Computed values

| crystal | space group | system | functional | result |
|---|---|---|---|---|
| monoclinic Cu3Au2Sn | C2/m | -3% biaxial strain in the (010) plane | r2SCAN | longest distance from Au to its first shell of neighbours 3.143 Å |
| monoclinic AuAgBr5 | C2/m | +0.8% biaxial strain in the (100) plane | r2SCAN+D3(BJ) | longest distance from Au to its first shell of neighbours 2.450 Å; strain normal to the (100) plane -0.631 % |